| Formula | Symmetry | Method | Result |
|---|---|---|---|
| ZnHg4Te5 | R3m | DFT-HSE06 | cell volume V (hexagonal axes) 1021 Å³; number of atoms in the cell 30; volume per atom 34.02 Å³ |
| CaO2 | I4/mmm | PET-MAD-S 1.6+D3(BJ) (machine-learned potential) | cell volume V 71.41 Å³; number of formula units Z 2 |
| WReS4 | P-6m2 | DFT (LDA) | cell volume V (6 atoms) 99.54 Å³ |
| ZrPtNi4 | F-43m | HSE03 | cell volume V (Z = 4) 303.7 Å³ |
| TaMn2 | P63/mmc | RPBE | cell volume V (Z = 4) 160.9 Å³ |
| MgZn4Se5 (magnesium zinc selenide) | Cm | DFT-PBEsol | cell volume V 460.1 Å³; number of atoms in the cell 20; volume per atom 23.01 Å³ |
| NaMnCrTe3 (sodium manganese chromium telluride) | P-6c2 | DFT-r2SCAN | cell volume V (Z = 2) 307.8 Å³ |
| cubic GeTe | Fm-3m | r2SCAN+D4 | cell volume V 208.9 Å³; number of formula units Z 4 |
| Sr2Ti2Bi2OF2 | I4/mmm | DFT-PBEsol | cell volume V (18 atoms) 357.2 Å³ |
| SnP2S6 | C2 | r2SCAN+rVV10 | cell volume V 410.8 Å³; number of atoms in the cell 18; volume per atom 22.82 Å³ |
| KHf2Te4 (potassium hafnium telluride) | C2/m | r2SCAN+rVV10 | cell volume V 478.7 Å³; number of formula units Z 2 |
| Ca4Bi3Sb | Pm-3m | DFT-r2SCAN | cell volume V (8 atoms) 272.2 Å³; volume per atom 34.02 Å³ |
| lithium metasilicate | Cmc2_1 | r2SCAN+rVV10 | cell volume V (Z = 4) 231.8 Å³ |
| intermetallic Ta3Co2Cu3 | P-62m | DFT-PBEsol | cell volume V 111.0 Å³; number of atoms in the cell 8 |
| AlVF5 (aluminum vanadium fluoride) | Immm | r2SCAN+U | cell volume V (14 atoms) 167.0 Å³; volume per atom 11.93 Å³ |
| grossite calcium dialuminate | - | DFT-r2SCAN | cell volume V 596.2 Å³; number of atoms in the cell 48; volume per atom 12.42 Å³ |
| FeIrGa | P-62m | DFT-r2SCAN | cell volume V 126.0 Å³; number of formula units Z 3 |
| intermetallic NiInBi | P6_3mc | r2SCAN+rVV10 | cell volume V (6 atoms) 131.1 Å³; volume per atom 21.84 Å³ |
| Sn2Si7C | R3m | GFN1-xTB (tight binding) | cell volume V (hexagonal axes) 637.2 Å³; number of formula units Z 3 |
| intermetallic Nb4CuBe | P4/mcc | DFT-r2SCAN | cell volume V 185.0 Å³; number of formula units Z 2 |
| Mg6Se2STe3 | P31m | DFT-PBEsol | cell volume V (12 atoms) 346.4 Å³ |
| Ga7AlN8 | P3m1 | DFT-HSE06 | cell volume V 179.8 Å³; number of atoms in the cell 16 |
| Ag4AuSn | C2 | DFT-PBEsol | cell volume V 211.3 Å³; number of atoms in the cell 12 |
| MnO2 | P63mc | r2SCAN+U+rVV10 | cell volume V (6 atoms) 62.64 Å³ |